Simulation summary

| crystal | symmetry | theory | wire-grid polarization extinction ratio (PER) at 365 nm [dB] | wire grid polariser transmission at 365 nm [%] |
|---|---|---|---|---|
| magnesium telluride (MgTe) | F-43m | Meep, on r2SCAN with the gap of HSE06 | 0.8 | 96 |